* wolframite-type ScTaO4 in P2/c, (11-1) surface: r2SCAN (remark: on (11−1), next to O and Ta) barrier to splitting gaseous H2 in r2SCAN 0.49 eV, barrier to splitting adsorbed H2 in r2SCAN 0.67 eV, transition-state energy for splitting H2 in r2SCAN 0.49 eV, energy of H2's fragments side by side in r2SCAN 0.34 eV
* rhombohedral HgAsP(11$\bar{2}$0) surface in R3m, #160: r2SCAN (remark: on (11−20), nearest to As and P) barrier to splitting gaseous H2 in r2SCAN 0.979 eV, transition-state energy for splitting H2 in r2SCAN 0.98 eV